First-principles data

Task: estimate the rSCAN result for tetragonal GaBP2 (P-4m2, #115).
Answer: volume of the unit cell 62.41 Å³ and number of atoms in the cell 4

Task: estimate the PBEsol result for trigonal CaRu2O6 (P-31m, #162).
Answer: unit cell volume (Z = 1) 111.6 Å³

Task: estimate the optB88-vdW+U result for CrAs2 (P63/mmc).
Answer: volume of the conventional unit cell 106.8 Å³ and number of formula units Z 2

Q: What does r²SCAN give for trigonal BiGaSO6 (P312, #149)?
A: The unit cell volume (9 atoms) is 101.4 Å³ and the volume per atom is 11.27 Å³.

Q: What does PBE give for rhombohedral Li2NbBiO6 (R3, #146)?
A: The volume of the conventional unit cell (hexagonal axes, Z = 3) is 369.1 Å³ and the volume per atom is 12.30 Å³.

Q: What does PET-OMat-S (machine-learned potential) give for cubic K4BrCl3 (Im-3m, #229)?
A: The cell volume V is 472.2 Å³ and the number of formula units Z is 2.

Task: estimate the MACE-MPA-0+D3(BJ) (machine-learned potential) result for trigonal HfSSe (P3m1, #156).
Answer: volume of the conventional unit cell (Z = 1) 68.22 Å³

Task: estimate the r2SCAN+U result for tetragonal Ni2CoF6 (P4_2/mnm, #136).
Answer: unit cell volume 204.1 Å³ and number of atoms in the cell 18